Formula; Space group; System; Functional; Result
Cs2CuF4 (cesium copper fluoride); Cmce, no. 64; -; r2SCAN; "vibrational entropy at 50 K 37.8 J/(mol K); vibrational entropy at 100 K 95.9 J/(mol K); vibrational entropy at 200 K 184.1 J/(mol K); vibrational entropy at 298 K 245.0 J/(mol K); vibrational entropy at 600 K 361.2 J/(mol K); vibrational entropy at 1000 K 449.4 J/(mol K)"
Ta-Mo compound Ta3Mo8; C2/m, no. 12; -; r2SCAN; "formation energy relative to the convex hull 6 meV per atom; atomization energy per atom 6.41 eV/atom; D(E_F) 0.47 per eV per atom; bare Sommerfeld coefficient 12.1 mJ/(mol K²); density 12.22 g/cm^3; formation energy with SOC -0.149 eV/atom"
CoPt8; I4/mmm; -; r2SCAN; "C_V at 50 K 88.2 J/(mol K); C_V at 100 K 169.2 J/(mol K); C_V at 200 K 207.9 J/(mol K); C_V at 298 K 216.9 J/(mol K); C_V at 600 K 222.3 J/(mol K); C_V at 1000 K 224.1 J/(mol K)"
Ca3Co(SeO3)4; I41/a, no. 88; -; r2SCAN+U; "vibrational entropy at 50 K 56 J/(mol K); vibrational entropy at 100 K 160 J/(mol K); vibrational entropy at 200 K 340 J/(mol K); vibrational entropy at 298 K 482 J/(mol K); vibrational entropy at 600 K 780 J/(mol K); vibrational entropy at 1000 K 1022 J/(mol K)"
Sr-Ca-Ni compound SrCa2Ni; Cmcm, no. 63; -; r2SCAN+rVV10; "formation energy relative to the convex hull 88 meV per atom; atomization energy per atom 2.78 eV/atom; D(E_F) 0.54 per eV per atom; bare Sommerfeld coefficient 5.08 mJ/(mol K²); density 2.90 g/cm^3"
SrHf2CoP4; C2/m; -; PET-OMat, harmonic, at constant volume, on a structure that the potential relaxed and DFT didn't; harmonic heat capacity at 298 K by a learned potential 180.8 J/(mol K)
Ba2In3Ge; Pmm2; -; r2SCAN; "formation energy relative to the convex hull 45 meV per atom; atomization energy per atom 3.13 eV/atom; D(E_F) 0.40 per eV per atom; bare Sommerfeld coefficient 5.70 mJ/(mol K²); density 5.65 g/cm^3"
Mo-Al compound MoAl; Cmmm, no. 65; -; PBEsol+DMFT; electronic heat capacity coefficient 2.942 mJ/(mol K²)
Mg-In-Sn compound Mg4InSn; P4/mmm, no. 123; -; r2SCAN; "formation energy relative to the convex hull 38 meV per atom; atomization energy per atom 2.24 eV/atom; D(E_F) 0.28 per eV per atom; bare Sommerfeld coefficient 3.96 mJ/(mol K²); density 3.53 g/cm^3; formation energy with SOC -0.160 eV/atom"
CoFe2Si (cobalt iron silicide); Fm-3m, no. 225; -; PBEsol+DMFT; electronic heat capacity coefficient 86.08 mJ/(mol K²)
ZnInCrS4 (zinc indium chromium sulfide); Imma, no. 74; -; r2SCAN; "vibrational entropy at 50 K 16.1 J/(mol K); vibrational entropy at 100 K 55.3 J/(mol K); vibrational entropy at 200 K 134.4 J/(mol K); vibrational entropy at 298 K 193.9 J/(mol K); vibrational entropy at 600 K 309.4 J/(mol K); vibrational entropy at 1000 K 396.9 J/(mol K)"
BiGe4Te5; Immm, no. 71; -; r2SCAN+rVV10; "formation energy relative to the convex hull 121 meV per atom; atomization energy per atom 3.13 eV/atom; D(E_F) 0.37 per eV per atom; bare Sommerfeld coefficient 8.6 mJ/(mol K²); density 6.86 g/cm^3; formation energy with SOC -0.004 eV/atom"
Zn8Ti7SiN16; P1, no. 1; -; a learned potential, harmonic, at constant volume, without any electrons' part, on a structure that the potential relaxed and DFT didn't; harmonic heat capacity at 298 K by a learned potential 573 J/(mol K)
Ti-Rh-Cu compound TiRhCu2; I4/mmm, no. 139; (100) surface, thickness t = 3.6 Å; PBEsol+DMFT; electronic heat capacity coefficient 9.884 mJ/(mol K²)
La2MgPtO6 (lanthanum magnesium platinum oxide); R-3, no. 148; -; r2SCAN; "C_V at 50 K 40 J/(mol K); C_V at 100 K 92 J/(mol K); C_V at 200 K 162 J/(mol K); C_V at 298 K 198 J/(mol K); C_V at 600 K 234 J/(mol K); C_V at 1000 K 243 J/(mol K)"
EuNiIO6; P312, no. 149; -; r2SCAN; "formation energy relative to the convex hull 0.0 meV per atom; atomization energy per atom 4.21 eV/atom; D(E_F) 0.35 per eV per atom; bare Sommerfeld coefficient 7.38 mJ/(mol K²); density 6.25 g/cm^3; formation energy with SOC -1.412 eV/atom"